Calculated properties

compound & symmetry & case & theory & remark & result \\
\hline
P4mm BaTiO3(100) on Fm-3m PbS(110) & - & - & r2SCAN+rVV10 with HSE06 band edges & - & valence band offset ΔE$_{v}$ (positive if lower in PbS) -2.55 eV \\
amorphous Ti44La22Si20Hf14 oxide & - & - & r2SCAN+rVV10 & a learned potential made the glass & Cahill minimum lattice thermal conductivity at 300 K 0.96 W m-1 K-1; Cahill-Pohl minimum thermal conductivity at high temperature 1.1 W m-1 K-1; longitudinal sound velocity v$_{l}$ 5.28 km s⁻¹; transverse sound velocity 2.74 km s⁻¹ \\
Al$_{8}$BiP$_{7}$ & F-43m, #216 & - & r2SCAN & - & r2SCAN electronic dielectric constant 8.03 \\
MoS$_{2}$(0001) [R3m]/MgAl$_{2}$O$_{4}$(111) [Fd-3m] stack & - & - & r2SCAN+rVV10 & - & work of separation 0.86 J/m²; shortest film–substrate distance 2.32 angstrom; interfacial dipole 1.14 eV \\
RbC8 & Fddd & holes & HSE06 + spin-orbit coupling & - & thermopower S with 1e+18 carriers/cm³ at 900 K -16 μV/K; thermopower S with 1e+19 carriers/cm³ at 900 K -16 μV/K; thermopower S with 1e+20 carriers/cm³ at 900 K -16 μV/K; thermopower S with 1e+21 carriers/cm³ at 900 K -18 μV/K \\
K$_{2}$YGaCl$_{6}$ & R3, #146 & - & r2SCAN+rVV10 & - & effective mass of holes in the a–b plane 1.4 m₀; c-axis hole effective mass 2.1 m₀ \\
Y$_{6}$In$_{2}$N & Fm-3m, #225 & - & r2SCAN & - & μ$_{0M}$ 0.034 T; spin polarisation at the Fermi level -15 % \\
Ir$_{2}$Ag$_{3}$ & R-3m, #166 & - & SevenNet-l3i5 (machine-learned potential) & - & lowest zone-center optical phonon frequency (negative if imaginary) 25.83 cm⁻¹ \\
Ba$_{2}$PdCu$_{3}$Sn$_{4}$ & P-4m2, #115 & - & r2SCAN & - & abs. cross section per particle volume (small sphere in water, 400–700 nm) 25 μm²/μm³; abs. cross section per particle volume (small sphere in water, 700–1350 nm) 5.9 μm²/μm³ \\
ZrSe$_{5}$ & Cmcm, #63 & - & r2SCAN+rVV10 & - & average volume per atom 26.3 Å^3/atom \\
LaPt4Au & F-43m & - & r2SCAN & - & ΔE$_{f}$ -0.78 eV/atom \\
NiSi & P63/mmc & - & HSE06 & - & density of electronic states g(E) within roughly 0.2 eV on either side of the Fermi level 0.310 states/eV per atom; mean magnitude of the group velocity on the Fermi surface 9.461 10⁵ m/s \\
Ca2Pt6B & Fm-3m & (111) surface, ending in CaPt3 over B & r2SCAN & - & half the trace of the surface stress tensor (tensile positive) 2.0 N/m \\
BaO-HfO$_{2}$-ZrO$_{2}$ glass (molar ratio 40:30:30) & - & - & r2SCAN+rVV10 & a learned potential made the glass & harmonic c$_{V}$ at 100 K 0.159 J g⁻¹ K⁻¹; harmonic c$_{V}$ at 150 K 0.221 J g⁻¹ K⁻¹; harmonic c$_{V}$ at 200 K 0.267 J g⁻¹ K⁻¹; harmonic c$_{V}$ at 250 K 0.300 J g⁻¹ K⁻¹; harmonic c$_{V}$ at 300 K 0.323 J g⁻¹ K⁻¹; harmonic c$_{V}$ at 400 K 0.352 J g⁻¹ K⁻¹ \\
Fr2PuO2Cl4 & C2/m & - & r2SCAN+rVV10 & - & μ$_{0M}$ 0.088 T \\
CaV$_{4}$O$_{10}$ & Pmm2, #25 & - & r2SCAN+U & - & E above hull 39 meV atom⁻¹; density ρ 3.45 g/cm³ \\
W$_{7}$Cr & R-3m, #166 & - & r2SCAN & - & electron occupation of the 5d subshell per tungsten atom 4.9; normalized first moment of the occupied W 5d projected density of states about E$_{F}$ -3.23 eV; electron occupation of the 3d subshell per chromium atom 5.1; normalized first moment of the occupied Cr 3d projected density of states about E$_{F}$ -2.25 eV \\
BaCa(O2)2 & P-1 & - & r2SCAN & - & electron effective mass at 17° from [110] 0.33 m₀; electron effective mass at 6° from [1−11] 1.0 m₀; electron effective mass at 20° from [1−1−1] 2.5 m₀ \\
RbUWO$_{6}$ & Imma, #74 & - & r2SCAN+U & - & magnetic moment 0.00 μB per atom \\
Mg$_{2}$Au$_{3}$Zn$_{2}$ & Cmmm, #65 & - & r2SCAN & - & wavelength at the reflectance minimum 690 nm; reflectivity at the dip wavelength 77 % \\
BaSrCaS$_{3}$ & C2/m, #12 & - & HISS & - & average volume per atom 27.7 Å^3/atom \\
CoNiAs & Pnma, #62 & - & r2SCAN & - & ΔE$_{f}$ -0.13 eV/atom \\
Mn$_{2}$Fe$_{3}$Co$_{2}$ & Cm, #8 & - & MEAM (force field) & doubtful: this method may have relaxed the cell to another structure than the given one & Hill shear modulus 41.75 GPa; VRH-averaged elastic modulus E 115.1 GPa \\
Cu$_{2}$Al$_{2}$TeS$_{3}$ & C2, #5 & - & r2SCAN shifted to the HSE06 gap & - & theoretical onset–gap separation (E$_{onset}$ − E$_{gap}$) 0.20 eV; photon energy at which the direct absorption coefficient reaches 10 μm⁻¹ 3.65 eV; direct absorption coefficient at 589 nm 0.00 per μm; photovoltaic efficiency limit of a 0.5 μm film from direct optical transitions 10.4 % \\